DFT results

With r2SCAN, we obtain for AmHg2Cd (space group Fm-3m) a states at the Fermi level of 0.50 per eV per atom.

Calculations on Y2Zn3Si (space group Pmm2) with r2SCAN yield a states at the Fermi level of 0.53 per eV per atom.

With r2SCAN, we obtain for Y10Ge3Si3 (space group P-62m) a states at the Fermi level of 0.50 per eV per atom.

With r2SCAN, we obtain for Sc2InGa (space group P4/mmm) a states at the Fermi level of 0.60 per eV per atom.

With r2SCAN, we obtain for CuAu14Sb (space group Amm2) a states at the Fermi level of 0.33 per eV per atom.

With r2SCAN, we obtain for Hf2CoAl3 (space group P63/mmc) a states at the Fermi level of 0.50 per eV per atom.

With r²SCAN+rVV10, we obtain for La3Se5 (space group P63/mcm) a states at the Fermi level of 0.058 per eV per atom.

With r²SCAN+rVV10, we obtain for Sr2Au2SbP (space group P-6m2) a states at the Fermi level of 0.066 per eV per atom.

With r2SCAN, we obtain for LaAgAl3 (space group Cmcm) a states at the Fermi level of 0.34 per eV per atom.

With r2SCAN, we obtain for Sc2Mo4Zn3C3 (space group C2/c) a states at the Fermi level of 0.48 per eV per atom.

Calculations on CuAg5 (space group P4/mmm) with r2SCAN yield a states at the Fermi level of 0.26 per eV per atom.

With r2SCAN, we obtain for Hf3SiC2 (space group P63/mmc) a states at the Fermi level of 0.27 per eV per atom.

Calculations on Fe4Al13 (space group C2/m) with r2SCAN yield a states at the Fermi level of 0.27 per eV per atom.

Calculations on Hf3Ti2In3 (space group P63/mcm) with r2SCAN yield a states at the Fermi level of 0.64 per eV per atom.

With r2SCAN, we obtain for Sc6GaBi2 (space group P-62m) a states at the Fermi level of 0.66 per eV per atom.

Calculations on Tl5I6 (space group C2/m) with r²SCAN+rVV10 yield a states at the Fermi level of 0.51 per eV per atom.